Within HSE06 hybrid DFT, tetragonal barium manganese phosphide (BaMnP) (P4/nmm) is found to have a computed E_gap of 0.00 eV.
Within HSE06 hybrid DFT, the (11-20) face of rhombohedral lanthanum copper silicide (La2CuSi) (R3m) (6.3 Å film) is found to have a work function Φ of 3.01 eV.
Within r2SCAN meta-GGA, cubic zirconium cobalt antimonide (Zr12Co6Sb) (Im-3) is found to have a total spin magnetic moment with spin-orbit coupling of 1.50 μB per formula unit.
CaAg4Al2 (I4/mmm) was studied in r2SCAN meta-GGA, where its interband imaginary permittivity ε″ at 0.5 eV equals 65, its interband imaginary permittivity ε″ at 0.75 eV equals 56, its interband imaginary permittivity ε″ at 1 eV equals 29, its interband imaginary permittivity ε″ at 1.25 eV equals 22, its interband imaginary permittivity ε″ at 1.5 eV equals 24 and its interband imaginary permittivity ε″ at 2 eV equals 16.
hexagonal Y3Mg3CuAuAl (P-6) was studied in r2SCAN meta-GGA, where its interband imaginary permittivity ε″ at 3 eV equals 7.5 and its interband imaginary permittivity ε″ at 5 eV equals 6.1.
perovskite CsCaF3 was studied in r2SCAN meta-GGA, where its vibrational frequency with the highest IR intensity equals 369 1/cm, its infrared intensity IIR of the strongest IR-active phonon equals 658 km/mol, its total infrared absorption intensity equals 1193 km/mol and its highest LO frequency of the IR-active modes equals 454 1/cm.
Within r2SCAN with HSE06 band edges, an interstitial H atom in monoclinic Cs2C2O4 (P21/c) is found to have a transition level (+1/−1) above Ev of 3.07 eV and a transition level (+1/−1) below Ec of 2.84 eV.
Within r2SCAN meta-GGA, monoclinic intermetallic CaCuGa (C2/m) (remark: metallic, and in good metals electrons carry most of the heat) is found to have a B/G of 1.92, a longitudinal acoustic velocity of 4.54 km/s, a vt of 2.52 km/s, an average sound velocity of 2.80 km/s, a θ_Debye of 310 K and a minimum phonon thermal conductivity of 0.73 W/mK.
BaMg2Ir (Cmcm) was studied in r2SCAN meta-GGA, where its barium 5d density of states at the Fermi energy per eV per barium atom equals 0.77 and its iridium 5d density of states at the Fermi energy per eV per iridium atom equals 0.51.
Within r2SCAN+rVV10, monoclinic C7H9BO3 (P21/c) is found to have a hull distance of 189 meV per atom, an E_coh of 4.97 eV atom⁻¹ and a density ρ of 1.50 g cm⁻³.
Within r2SCAN meta-GGA, interstitial O in Cs3SbO4 (Pnma) is found to have a binding energy Eb of one inserted O atom of -0.79 eV, a relaxation volume of one O interstitial of 3.4 Å^3 and a total magnetic moment of the cell with one extra O atom relative to the pristine cell of 0.00 Bohr magnetons.
Substitutional Mg on the Sc site in cubic ScF3 was studied in r2SCAN with HSE06 band edges (remark: further charges may be stable), where its acceptor level (0/−1) above Ev equals 2.74 eV and its acceptor level (0/−1) below Ec equals 6.06 eV.
orthorhombic calcium germanide (Ca2Ge) (Pnma) was studied in r2SCAN with spin–orbit coupling (remark: The undoped crystal's own electrons and holes change the coefficient by 10 μV/K or more up to 10¹⁸ per cm³ at 600 K and up to 10¹⁹ at 900 K, and the second set's often at heavier doping and lower temperature too. Those values, of which some even have their sign reversed, hang on the gap, and on giving electrons and holes the same relaxation time. r2SCAN usually makes a gap too narrow. HSE06 gives these bands a gap of 0.74 eV), where its ratio of c-axis electrical conductivity to relaxation time at 300 K without doping equals 5.3e-06 ×10¹⁸ per Ω m s, its ratio of c-axis electrical conductivity to relaxation time at 600 K without doping equals 0.0060 ×10¹⁸ per Ω m s and its ratio of c-axis electrical conductivity to relaxation time at 900 K without doping equals 0.093 ×10¹⁸ per Ω m s.
tetragonal calcium nickel palladium germanide (Ca2NiPd3Ge4) (P-4m2) was studied in r2SCAN meta-GGA, where its unscreened Drude plasma frequency ħω_p equals 5.20 eV, its lowest bare plasma energy over all polarisations equals 3.26 eV, its lowest plasmon excitation energy equals 13.45 eV, its LSPR quality factor −ε′/ε″ (λ = 633 nm) equals 0.97, its total solar absorptance of an opaque surface equals 32 % and its visible light transmittance of a 10 nm film equals 41 %.
Within r2SCAN meta-GGA, a complex of substitutional F on the O site and substitutional Si on the La site in hexagonal La2O3 (P-3m1) (remark: some electrons of F_O–Si_La(-5) may be the host's own; F_O–Si_La(-5) may not be converged; the host may rearrange around F_O–Si_La(-5)) is found to have a transition level (0/−5) above Ev of 4.02 eV.
monoclinic barium bismuth vanadium oxide (Ba2BiV3O11) (P21/c) was studied in r2SCAN meta-GGA, where its hull distance equals 0.0 meV per atom, its E_coh equals 5.77 eV atom⁻¹, its density ρ equals 5.12 g cm⁻³ and its formation energy with SOC equals -2.701 eV atom⁻¹.
The (110) surface of CrGeO4 (I41md) (6.6 Å film) was studied in r2SCAN meta-GGA, where its γ_surf equals 1.32 J m-2.
tetragonal Ag2MgGeTe4 (I-4) (temperature: 900, bands: hse06, carriers: electrons, doping: 19) was studied in perturbation theory (r2SCAN), where its ε_inf specified in the AMSET settings equals 9.8.
YNi2Al3 (P6/mmm) was studied in r2SCAN meta-GGA, where its % change in a per 1% change in cell volume equals 0.36 and its percent change in lattice parameter c per 1% change in volume equals 0.29.
Within r2SCAN+rVV10, Sr6PS2Br3 (C2/m) is found to have a phosphorus 3p occupation number per atom of 4.9, a P 3p-band center vs. EF (occupied states) of -2.95 eV, a sulfur 3p occupation number per atom of 5.4, a S 3p-band center vs. EF (occupied states) of -4.82 eV, a bromine 4p occupation number per atom of 5.7 and a Br 4p-band center vs. EF (occupied states) of -6.96 eV.
Within r2SCAN meta-GGA, tetragonal hafnium vanadium oxide (HfV2O4) (I41/amd) (remark: without LO-TO splitting) is found to have a highest optical phonon frequency at Γ of 691 1/cm.
Within r2SCAN meta-GGA, monoclinic intermetallic Co5Ru (Cm) is found to have a cobalt 3d occupation number per atom of 7.7, a Co 3d-band center vs. EF (occupied states) of -2.68 eV, a ruthenium 4d occupation number per atom of 7.4 and a Ru 4d-band center vs. EF (occupied states) of -3.12 eV.
Within optPBE-vdW, ZrTi2TaGe2 (P4mm) is found to have an average volume per atom of 17.4 Å^3/atom.
Within r2SCAN meta-GGA, monoclinic terbium erbium tungsten nitride (TbErW2N6) (C2/c) (remark: 4f levels left out) is found to have a hull distance of 0.0 meV per atom, a density ρ of 8.72 g cm⁻³ and a formation energy with SOC of -1.214 eV atom⁻¹.
hexagonal magnesium aluminum boride (Mg3AlB8) (P6/mmm) was studied in r2SCAN meta-GGA, where its elastic tensor component C11 equals 501 GPa, its elastic tensor component C12 equals 62.2 GPa, its elastic tensor component C13 equals 13.9 GPa, its elastic tensor component C33 equals 337 GPa and its elastic tensor component C44 equals 65.2 GPa.
tetragonal chromium niobium tungsten oxide (Cr5Nb2W2O18) (P42nm) was studied in r2SCAN+U, where its density ρ equals 6.34 g cm⁻³ and its decomposition energy (negative if stable) equals 10 meV per atom.
tetragonal strontium rhodium gallium germanide (SrRhGa4Ge2) (P4/mmm) was studied in r2SCAN meta-GGA, where its absorption cross section per unit volume of a small sphere in water from 400 to 700 nm equals 14 μm²/μm³ and its absorption cross section per unit volume of a small sphere in water from 700 to 1350 nm equals 4.9 μm²/μm³.
Within r2SCAN meta-GGA, trigonal intermetallic Y4Ag3Au2 (P-3m1) is found to have a Bader partial charge averaged over Y sites of 1.62 e, a Bader partial charge averaged over Ag sites of -0.95 e and a Bader partial charge averaged over Au sites of -1.83 e.
Within DFT-LDA, tetragonal yttrium nickel aluminum germanide (Y2Ni4AlGe3) (P-4m2) is found to have a mean density of states in a window of roughly ±0.4 eV centred on EF of 0.617 states/eV per atom.
Within r2SCAN meta-GGA, hexagonal intermetallic AcRh3Sn2 (P6/mmm) is found to have a real permittivity ε′ at 633 nm of -6.2 and an imaginary dielectric function ε2(633 nm) of 19.
Holes in ZnAl2TeSe3 (P1) was studied in r2SCAN with spin–orbit coupling, where its absolute Seebeck coefficient S(T = 600 K) at doping level N = 1e+18 cm⁻³ equals 686 μV/K, its absolute Seebeck coefficient S(T = 600 K) at doping level N = 1e+19 cm⁻³ equals 489 μV/K, its absolute Seebeck coefficient S(T = 600 K) at doping level N = 1e+20 cm⁻³ equals 295 μV/K and its absolute Seebeck coefficient S(T = 600 K) at doping level N = 1e+21 cm⁻³ equals 120 μV/K.
trigonal lanthanum hafnium nickel silicide (LaHfNi2Si2) (P-3m1) was studied in r2SCAN meta-GGA, where its nickel 3d occupation number per atom equals 8.8, its Ni 3d-band center vs. EF (occupied states) equals -2.30 eV, its silicon 3p occupation number per atom equals 3.1 and its Si 3p-band center vs. EF (occupied states) equals -3.11 eV.